DFT results

An As self-interstitial in chalcopyrite GaAlAs$_{2}$ (optimal growth conditions for forming the defect) was studied in r²SCAN with HSE06 band edges, where its energy of formation for net charge +3 with the electron chemical potential at the VBM equals 2.88 eV, its energy of formation for net charge +2 with the electron chemical potential at the VBM equals 2.97 eV, its energy of formation for net charge +1 with the electron chemical potential at the VBM equals 2.66 eV, its energy of formation for net charge 0 with the electron chemical potential at the VBM equals 3.45 eV and its energy of formation for net charge -1 with the electron chemical potential at the VBM equals 4.31 eV.

F at the Te position in orthorhombic Cd1 Cs1 Er1 Te3 [Cmcm, No. 63] (Wyckoff site 8f, x = 0, y = 0.38, z = 0.54, optimal growth conditions for forming this defect) was studied in r²SCAN+rVV10 with HSE06 band edges (remark: further charges may be stable), where its energy of formation for net charge +1 with the electron chemical potential at the VBM equals 0.78 eV, its energy of formation for net charge 0 with the electron chemical potential at the VBM equals 2.03 eV and its energy of formation for net charge -1 with the electron chemical potential at the VBM equals 3.27 eV.

F on O's site in K3(CO3)F [R-3c] (in the growth that favours it most) was studied in r²SCAN with HSE06 band edges, where its energy of formation for net charge +1 with the electron chemical potential at the VBM equals -0.80 eV, its energy of formation for net charge 0 with the electron chemical potential at the VBM equals 2.02 eV and its energy of formation for net charge -1 with the electron chemical potential at the VBM equals 5.63 eV.

Within r²SCAN with HSE06 band edges, an O vacancy in rhombohedral tristrontium tungstate (Sr$_{3}$WO$_{6}$) [R$\bar{3}$, No. 148] (Wyckoff site 18f, x = 0.03, y = 0.18, z = 0.41, optimal growth conditions for forming this defect) (remark: further charges may be stable) is found to have an energy of formation for net charge +2 with the electron chemical potential at the VBM of -5.09 eV, an energy of formation for net charge +1 with the electron chemical potential at the VBM of -1.75 eV and an energy of formation for net charge 0 with the electron chemical potential at the VBM of 2.32 eV.

Within r²SCAN with HSE06 band edges, an interstitial H atom in trigonal B1 Ba2 Br1 O3 [P$\bar{3}$m1, No. 164] (optimal growth conditions for forming the defect) is found to have an energy of formation for net charge +1 with the electron chemical potential at the VBM of -1.06 eV, an energy of formation for net charge 0 with the electron chemical potential at the VBM of 2.88 eV and an energy of formation for net charge -1 with the electron chemical potential at the VBM of 5.01 eV.

Antisite Mg on the Ba sublattice in 6H-perovskite Ba$_{3}$MgSb$_{2}$O$_{9}$ (Wyckoff position 4f (1/3, 2/3, 0.09), most favorable growth conditions for the defect) was studied in r²SCAN with HSE06 band edges, where its energy of formation for net charge +2 with the electron chemical potential at the VBM equals 2.04 eV, its energy of formation for net charge +1 with the electron chemical potential at the VBM equals 1.46 eV, its energy of formation for net charge 0 with the electron chemical potential at the VBM equals 2.14 eV, its energy of formation for net charge -1 with the electron chemical potential at the VBM equals 6.78 eV and its energy of formation for net charge -2 with the electron chemical potential at the VBM equals 10.45 eV.

Cl at the O position in orthorhombic Br1 O4 Y3 [Cmcm, No. 63] (Wyckoff position 4c at (0, 0.57, 0.25), growth conditions giving the defect its lowest formation energy) was studied in r²SCAN with HSE06 band edges (remark: further charges may be stable), where its energy of formation for net charge +1 with the electron chemical potential at the VBM equals -3.47 eV, its energy of formation for net charge 0 with the electron chemical potential at the VBM equals 1.40 eV and its energy of formation for net charge -1 with the electron chemical potential at the VBM equals 6.75 eV.

An Y self-interstitial in hexagonal yttrium fluoride (YF$_{3}$) [P6$_{3}$/m, No. 176] (optimal growth conditions for forming the defect) was studied in r²SCAN with HSE06 band edges, where its energy of formation for net charge +3 with the electron chemical potential at the VBM equals -20.25 eV, its energy of formation for net charge +2 with the electron chemical potential at the VBM equals -12.38 eV, its energy of formation for net charge +1 with the electron chemical potential at the VBM equals -4.22 eV, its energy of formation for net charge 0 with the electron chemical potential at the VBM equals 3.99 eV, its energy of formation for net charge -2 with the electron chemical potential at the VBM equals 23.25 eV and its energy of formation for net charge -3 with the electron chemical potential at the VBM equals 32.72 eV.

An O self-interstitial in orthorhombic magnesium telluromolybdate (MgMoTeO$_{6}$) [P2$_{1}$2$_{1}$2, No. 18] (optimal growth conditions for forming the defect) was studied in r²SCAN+rVV10 with HSE06 band edges, where its energy of formation for net charge 0 with the electron chemical potential at the VBM equals 2.48 eV, its energy of formation for net charge -1 with the electron chemical potential at the VBM equals 5.22 eV and its energy of formation for net charge -2 with the electron chemical potential at the VBM equals 7.16 eV.

Within r²SCAN with HSE06 band edges, Sn vacancy in Ba2TiSnO6 [Fm-3m] (in the growth that favours it most) is found to have an energy of formation for net charge +1 with the electron chemical potential at the VBM of 3.33 eV, an energy of formation for net charge -1 with the electron chemical potential at the VBM of 6.23 eV and an energy of formation for net charge -4 with the electron chemical potential at the VBM of 9.89 eV.

Within r²SCAN with HSE06 band edges, vanadium at the In position in hexagonal indium nitride (Δμ from equilibrium with the host's decomposition products) (remark: further charges may be stable; Its formation energy is below zero at every Fermi level, so either the crystal takes up this defect in bulk, or a competing phase that would limit it isn't listed) is found to have an energy of formation for net charge +2 with the electron chemical potential at the VBM of -1.96 eV and an energy of formation for net charge +1 with the electron chemical potential at the VBM of -1.30 eV.

Within r²SCAN with HSE06 band edges, Cl at the O position in triclinic O14 Pb5 Ti5 [P1, No. 1] (1a site, fractional coordinates 0.42, 0.78, 0.89, growth limit where the defect forms most readily) (remark: further charges may be stable) is found to have an energy of formation for net charge +1 with the electron chemical potential at the VBM of 1.54 eV and an energy of formation for net charge 0 with the electron chemical potential at the VBM of 2.58 eV.

Within r²SCAN with HSE06 band edges, antisite O on the Te sublattice in tetragonal praseodymium oxytelluride (Pr$_{2}$O$_{2}$Te) [I4/mmm, No. 139] (optimal growth conditions for forming the defect) is found to have an energy of formation for net charge 0 with the electron chemical potential at the VBM of 1.97 eV.

Within r²SCAN+rVV10 with HSE06 band edges, a Mg vacancy in trigonal Ba1 Bi2 Mg2 [P$\bar{3}$m1, No. 164] (optimal growth conditions for forming the defect) (remark: further charges may be stable) is found to have an energy of formation for net charge +3 with the electron chemical potential at the VBM of 2.57 eV, an energy of formation for net charge +2 with the electron chemical potential at the VBM of 2.14 eV, an energy of formation for net charge +1 with the electron chemical potential at the VBM of 2.79 eV, an energy of formation for net charge -1 with the electron chemical potential at the VBM of 2.24 eV and an energy of formation for net charge -2 with the electron chemical potential at the VBM of 2.31 eV.

O at the Br position in rhombohedral At5 Br3 K8 [R$\bar{3}$m, No. 166] (optimal growth conditions for forming the defect) was studied in r²SCAN+rVV10 with HSE06 band edges, where its energy of formation for net charge +1 with the electron chemical potential at the VBM equals 0.89 eV, its energy of formation for net charge 0 with the electron chemical potential at the VBM equals 1.70 eV and its energy of formation for net charge -1 with the electron chemical potential at the VBM equals 3.42 eV.

Mn at the Ge position in rutile germania [P4$_{2}$/mnm, No. 136] (optimal growth conditions for forming the defect) was studied in r²SCAN with HSE06 band edges, where its energy of formation for net charge 0 with the electron chemical potential at the VBM equals -0.02 eV and its energy of formation for net charge -1 with the electron chemical potential at the VBM equals 3.18 eV.

Cl at the O position in low-temperature monoclinic bismuth phosphate (4e site, x = 0.18, y = 0.51, z = 0.24, in the growth limit that most favours the defect) was studied in r²SCAN with HSE06 band edges (remark: further charges may be stable), where its energy of formation for net charge +1 with the electron chemical potential at the VBM equals -1.39 eV.

A Si self-interstitial in monoclinic Ca1 H1 Na1 O4 Si1 [P2$_{1}$, No. 4] (optimal growth conditions for forming the defect) was studied in r²SCAN with HSE06 band edges, where its energy of formation for net charge +4 with the electron chemical potential at the VBM equals -4.06 eV, its energy of formation for net charge +3 with the electron chemical potential at the VBM equals -0.56 eV, its energy of formation for net charge +2 with the electron chemical potential at the VBM equals 1.92 eV, its energy of formation for net charge -1 with the electron chemical potential at the VBM equals 14.33 eV and its energy of formation for net charge -2 with the electron chemical potential at the VBM equals 19.80 eV.

Within r²SCAN+rVV10 with HSE06 band edges, In at the Cd position in hexagonal cadmium selenide (CdSe) [P6$_{3}$mc, No. 186] (2b site (1/3, 2/3, 0.25), under the growth conditions most favorable for the defect) is found to have an energy of formation for net charge +1 with the electron chemical potential at the VBM of -1.24 eV and an energy of formation for net charge 0 with the electron chemical potential at the VBM of 0.30 eV.

Antisite Tb on the Rb sublattice in monoclinic Rb2 Sc1 Tb1 Te4 [P2/m, No. 10] (1e site, x = 0.5, y = 0.5, z = 0, in the growth limit that most favours the defect) was studied in r²SCAN+rVV10 with HSE06 band edges, where its energy of formation for net charge +2 with the electron chemical potential at the VBM equals -0.65 eV and its energy of formation for net charge 0 with the electron chemical potential at the VBM equals 2.17 eV.

Sn at the Bi position in half-Heusler DyPdBi (optimal growth conditions for forming the defect) was studied in r²SCAN with HSE06 band edges (remark: Its formation energy is below zero at every Fermi level, so either the crystal takes up this defect in bulk, or a competing phase that would limit it isn't listed), where its energy of formation for net charge 0 with the electron chemical potential at the VBM equals -0.26 eV and its energy of formation for net charge -1 with the electron chemical potential at the VBM equals -0.25 eV.

A Mg self-interstitial in orthorhombic F5 Ga1 Mg1 [C222$_{1}$, No. 20] (optimal growth conditions for forming the defect) was studied in r²SCAN with HSE06 band edges (remark: further charges may be stable), where its energy of formation for net charge +2 with the electron chemical potential at the VBM equals -9.67 eV and its energy of formation for net charge +1 with the electron chemical potential at the VBM equals -4.05 eV.

Within r²SCAN+rVV10 with HSE06 band edges, Li at the Ca position in rhombohedral As1 Ca8 I4 P3 [R$\bar{3}$m, No. 166] (18h site at (0.16, 0.84, 0.6), under the most favorable growth conditions for the defect) (remark: further charges may be stable) is found to have an energy of formation for net charge 0 with the electron chemical potential at the VBM of 1.14 eV and an energy of formation for net charge -1 with the electron chemical potential at the VBM of 1.72 eV.

Within r²SCAN with HSE06 band edges, a Ba vacancy in hexagonal BTO [P6$_{3}$/mmc, No. 194] (Wyckoff position 4f (1/3, 2/3, 0.1), most favorable growth conditions for the defect) (remark: The perfect crystal gains by a distortion that a defect or a carrier set off in another calculation, so it is probably unstable at 0 K, and these numbers are for the undistorted form) is found to have an energy of formation for net charge +2 with the electron chemical potential at the VBM of 0.79 eV, an energy of formation for net charge +1 with the electron chemical potential at the VBM of 1.98 eV, an energy of formation for net charge 0 with the electron chemical potential at the VBM of 3.42 eV and an energy of formation for net charge -2 with the electron chemical potential at the VBM of 4.78 eV.